Simulation summary

Q: What does PET-OMat-S (machine-learned potential) give for FeNi (No. 99)?
A: The cell volume V is 89.63 Å³ and the number of atoms in the cell is 8.

Q: What does r2SCAN meta-GGA give for Nb5RbO13 (No. 57)?
A: The cell volume is 1047 Å³ and the number of formula units Z is 4.

Task: estimate the r2SCAN+U result for Al3FeO6 (No. 167).
Answer: cell volume (hexagonal axes, 120 atoms) 1074 Å³

Task: estimate the r2SCAN meta-GGA result for AuRbC2 (No. 123).
Answer: cell volume 104.8 Å³, number of formula units Z 1 and volume per atom 26.20 Å³

Task: estimate the r2SCAN meta-GGA result for VNbO4 (No. 26).
Answer: volume of the conventional unit cell 146.4 Å³ and number of formula units Z 2

Task: estimate the DFT (PBEsol) result for BiZn2ScO6 (No. 146).
Answer: conventional cell volume (hexagonal axes, Z = 3) 348.6 Å³

Task: estimate the GFN1-xTB (tight binding) result for TiZrS4 (No. 115).
Answer: cell volume V 111.6 Å³ and number of formula units Z 1

Q: What does HSE06 hybrid DFT give for Bi2AlSr (No. 123)?
A: The conventional cell volume (Z = 1) is 117.2 Å³ and the volume per atom is 29.30 Å³.

Task: estimate the r2SCAN meta-GGA result for Ba4Rh (Cmce).
Answer: unit-cell volume 1056 Å³ and number of formula units Z 4

Task: estimate the r2SCAN meta-GGA result for HfScP (No. 129).
Answer: unit cell volume (Z = 2) 112.1 Å³

Q: What does DFT (PBEsol) give for Ca2Ag (P-62m)?
A: The unit cell volume is 264.3 Å³ and the number of atoms in the cell is 9.

Q: What does r2SCAN meta-GGA give for calcium metagermanate (CaGeO3) (No. 88)?
A: The cell volume V (160 atoms) is 1938 Å³.

Q: What does r2SCAN+U give for pyrochlore V2Lu2O7 (No. 227)?
A: The unit-cell volume (88 atoms) is 971.5 Å³.

Q: What does AM05 give for AlIn2Sc2N5 (No. 166)?
A: The unit-cell volume (hexagonal axes) is 334.8 Å³ and the number of formula units Z is 3.

Task: estimate the SG4 result for RhIr3CaBa (No. 166).
Answer: volume of the unit cell (hexagonal axes) 667.7 Å³ and number of atoms in the cell 36

Task: estimate the DFT-LDA result for In3GaSe3S3 (P1).
Answer: volume of the conventional unit cell (10 atoms) 222.4 Å³ and volume per atom 22.24 Å³